Ag2CoSn (Fm-3m) / LDA (remark: another spin order may be lower) / net moment 0.97 μB/formula unit